DFT results

Within CHGNet 0.3.0 (machine-learned potential), Heusler GeMnNi₂ [Fm-3m, No. 225] is found to have a conventional cell volume (Z = 4) of 194.2 Å³ and a volume per atom of 12.14 Å³.
Ba2Rh2Ga [R-3m] was studied in r2SCAN+rVV10, where its unit cell volume (hexagonal axes) equals 465.9 Å³ and its number of formula units Z equals 3.
Within MACE-MPA-0 (machine-learned potential), Ge₂O₆SnTi [P4/mmm, No. 123] is found to have a conventional cell volume (Z = 1) of 125.2 Å³.
Ni₂PtZr₅ [P-4m2, No. 115] was studied in DFT-PBEsol, where its unit cell volume equals 141.6 Å³ and its number of formula units Z equals 1.
CCrNi [P2₁/m, No. 11] was studied in DFT (r2SCAN), where its unit cell volume (12 atoms) equals 112.0 Å³.
MgZn3O4 [Pm-3m] was studied in DFT (r2SCAN), where its conventional cell volume equals 76.98 Å³, its number of atoms in the cell equals 8 and its volume per atom equals 9.623 Å³.
Within r2SCAN+D3(BJ)-ATM, Al₄BP₅ [R3m, No. 160] is found to have a conventional cell volume (hexagonal axes, 30 atoms) of 560.3 Å³.
Within PET-OMat-S (machine-learned potential), AlCoNiRu [F-43m, No. 216] is found to have a conventional cell volume (Z = 4) of 197.3 Å³.
Within DFT-PBEsol, Rh₂V [Cmcm, No. 63] is found to have a unit cell volume (12 atoms) of 159.1 Å³.
Within PET-OMAD-S (machine-learned potential), BaBiMg₂Sb [Cm, No. 8] is found to have a volume of the unit cell of 324.8 Å³, a number of formula units Z of 2 and a volume per atom of 32.48 Å³.
ZrNiGe2Si2 [F222] was studied in PET-OMat-S (machine-learned potential), where its unit cell volume equals 379.9 Å³ and its number of atoms in the cell equals 24.
Sr4CaFe5O15 [P4/m] was studied in r2SCAN+U, where its cell volume V (25 atoms) equals 282.2 Å³.